Simulation summary

Q: What does r²SCAN give for moskvinite KNa2YSi6O15?
A: The energy above the hull (EAH) is 0.0 meV/atom, the E_coh is 6.12 eV/atom and the ρ is 2.84 g cm⁻³.

Q: What does r2SCAN+rVV10 give for La8PtP3Te4 in R-3m?
A: The total spin magnetic moment with spin-orbit coupling is 1.78 μB per formula unit.

Task: estimate the LDA result for In3AlN2As2 in P3m1 (remark: doubtful: it includes the strain energy of another functional's geometry).
Answer: ΔHf -0.05 eV/atom

Q: What does r²SCAN give for Sr2Au3Al4Ge in P-4m2?
A: The principal EFG component Vzz at the Sr site is 2.65 ×10²¹ V/m², the EFG asymmetry (Sr) is 0.88, the absolute value of the nuclear quadrupole coupling constant of strontium is 19.6 MHz, the maximum strontium nuclear quadrupole resonance (NQR) frequency is 3.05 MHz, the principal EFG component Vzz at the Ge site is -11.7 ×10²¹ V/m² and the EFG asymmetry (Ge) is 0.00.

Task: estimate the r²SCAN result for Gd3NbO7 in Pnma (at 300 K).
Answer: phonon thermal conductivity (κph) 2.2 W/m·K, monoisotopic lattice thermal conductivity 2.2 W/m·K, κL at 100 nm grain size 1.8 W/m·K, phononic thermal diffusivity 0.90 mm²/s, isochoric heat capacity per unit volume 2.44 MJ/(m³ K) and Cv-weighted anharmonic phonon linewidth as % of frequency 4.0

Q: What does PBEsol give for Mg6Co5Zn in Imma?
A: The largest atomic magnetic moment is 1.47 Bohr magnetons, the magnetic polarization J is 0.29 T, the absolute DOS spin polarization at EF is 44 % and the E(lowest non-FM order) − E(FM) is 6 meV per magnetic atom.

Q: What does r²SCAN give for La(SO4)Cl in P21/c (at 300 K)?
A: The κ-weighted median phonon speed is 1.9 km s⁻¹.

Q: What does r²SCAN give for Sr3Pd2 in P4/mbm?
A: The average QTAIM atomic volume of Sr is 24.8 Å^3 and the average QTAIM atomic volume of Pd is 38.0 Å^3.

Task: estimate the r²SCAN result for VCrCo2 in P4/mmm.
Answer: imaginary part of the interband dielectric function at 3 eV 23 and imaginary part of the interband dielectric function at 5 eV 8.5

Task: estimate the r²SCAN result for Y4In2CN in P-3m1.
Answer: density of states at the Fermi energy 0.43 per eV per atom

Task: estimate the HSE06 result for RbNa2Ag3Sb2 in R-3m.
Answer: calculated VBM–CBM gap 0.98 eV

Task: estimate the PBEsol result for Mg4Pd2GaAl in P-6.
Answer: total energy with respect to the P-6m2-ordered phase -1.471 meV/atom

Q: What does EAM (force field) give for Co2PtPd in Pmmm?
A: The average volume per atom is 13.0 Å3/atom.

Q: What does r²SCAN give for SrNiScSe3 in Cmcm?
A: The net magnetic moment μ is 0.00 μ_B/atom.

Q: What does r²SCAN give for Zr4BN in Imma?
A: The plasma energy is 2.59 eV, the root-mean-square Fermi velocity is 3.68 ×10⁵ m/s, the electrical resistivity times electron MFP is 28.5 ×10⁻¹⁶ Ω m², the smallest intraband plasma frequency is 2.40 eV, the maximum plasma frequency is 2.83 eV and the ρλ along the most favorable axis is 25.9 ×10⁻¹⁶ Ω m².

Task: estimate the Stillinger-Weber (force field) result for HgZn3S3Te in P3m1.
Answer: Hill-averaged shear modulus GH 33.55 GPa, E_VRH 90.12 GPa, single-crystal elastic constant C11 161.9 GPa, single-crystal elastic constant C12 83.20 GPa, single-crystal elastic constant C13 63.75 GPa and single-crystal elastic constant C33 127.7 GPa

Q: What does r2SCAN+rVV10 give for C20H10Cl2N2O2 in P-1?
A: The electron effective mass is 3.80 m_0.

Q: What does r²SCAN give for Mn6RuIr in P4/m?
A: The bulk modulus is 132 GPa.

Q: What does r²SCAN give for ScNiCr2O6 in R3 (-2.4% uniaxial strain along [11-20])?
A: The unit-cell parameter c is 13.63 Å, the ρ is 5.080 g cm⁻³, the average nearest-neighbor distance is 1.933 Å, the minimum first-shell coordination distance d_min of Sc is 2.014 Å, the longest Sc bond length in the first coordination shell is 2.261 Å and the average lateral strain is 0.898 %.

Q: What does r2SCAN+rVV10 give for C12H16FNO5 in P21?
A: The mean Bader charge on carbon atoms is 0.35 e, the mean Bader charge on hydrogen atoms is 0.23 e, the mean Bader charge on oxygen atoms is -1.18 e, the mean Bader charge on nitrogen atoms is -1.27 e and the mean Bader charge on fluorine atoms is -0.70 e.

Task: estimate the r²SCAN result for La3Au4Si2 in C2/m (remark: metallic, and in good metals electrons carry most of the heat).
Answer: ratio of bulk modulus to shear modulus 2.43, vl 3.78 km s⁻¹, S-wave velocity VS 1.95 km s⁻¹, vm 2.18 km s⁻¹, Debye temperature (ΘD) 226 K and κL,min 0.52 W/m·K

Task: estimate the r2SCAN+D4 result for TeSe2 in P-3m1.
Answer: rigidity modulus 18 GPa and Young modulus 44 GPa

Task: estimate the r²SCAN result for Ba2Ti7O16 in R-3 (remark: has imaginary modes).
Answer: largest imaginary phonon frequency -57 1/cm and highest phonon frequency ω_max 778 1/cm

Task: estimate the r²SCAN result for NaAgZrS3 in P21/m.
Answer: electron effective mass 1.60 m_0

Q: What does HSE06 give for Rh2GeO5 in P-1?
A: The net magnetic moment μ is 0.00 μ_B/atom.

Task: estimate the r²SCAN result for Na2Ga3N3H2 in R3m (temperature: 300).
Answer: r2SCAN Boltzmann-transport lattice thermal conductivity κl along the best-conducting direction at 300 K 30.62 W/m·K, r2SCAN-BTE orientationally averaged lattice thermal conductivity at 300 K in the isotopically pure limit 22.81 W/m·K, fractional four-phonon contribution to the inverse lifetime of heat-carrying phonons at 300 K from Boltzmann transport theory at the r2SCAN level 10.9 %, Λ at κ_cum/κL = 0.5 (r2SCAN phonon BTE, 300 K) 36.9 nm, lattice thermal conductivity κa at 300 K from r2SCAN BTE calculations 30.62 W/m·K and phonon thermal conductivity along b at 300 K from r²SCAN Boltzmann transport calculations 30.62 W/m·K

Q: What does r2SCAN + SOC give for FeSi-type OsSi in P213 (remark: The undoped crystal's own electrons and holes change the coefficient by 10 μV/K or more up to 10¹⁸ per cm³ at 300 K, up to 10²⁰ at 600 K and up to 10²⁰ at 900 K, and the second set's often at heavier doping and lower temperature too. Those values hang on the gap, and on giving electrons and holes the same relaxation time. HSE06 gives these bands a gap of 0.77 eV)?
A: The undoped thermopower S at 300 K with relaxation time inversely proportional to the DOS is 353 uV/K, the undoped thermopower S at 600 K with relaxation time inversely proportional to the DOS is 216 uV/K and the undoped thermopower S at 900 K with relaxation time inversely proportional to the DOS is 160 uV/K.

Task: estimate the r2SCAN+SOC result for Si2CGe in P3m1 (+1.6% biaxial strain in the (0001) plane).
Answer: average volume per atom 15.6 Å3/atom

Task: estimate the HSE06 result for the In self-interstitial in Ba3In2O6 in I4/mmm (remark: further charges may be stable).
Answer: E(+2/+3) - E_VBM 2.00 eV, E_CBM - E(+2/+3) 0.09 eV, E(+1/+2) - E_VBM 2.05 eV, E_CBM - E(+1/+2) 0.04 eV, E(0/+1) - E_VBM 2.09 eV and donor ionization energy (0/+1) 0.01 eV

Q: What does r²SCAN give for MnAu4 in Immm?
A: The CIELAB lightness is 77, the a* (CIELAB colour) is 4, the b* value is 1 and the C* is 4.

Q: What does r2SCAN+rVV10 give for Rb2CoTe2 in Ibam?
A: The me* (DOS) is 14 m_0, the effective conduction band density of states (300 K) is 1.3e+21 cm^-3, the energy separation to the next conduction band of the same spin is 0.03 eV, the mh* is 3.4 m_0, the m*_DOS,h is 7.9 m_0 and the VB effective density of states at 300 K is 5.6e+20 cm^-3.

Q: What does PBEsol give for Bi3SbTe2 in C2/c?
A: The ΔHf is -0.06 eV/atom.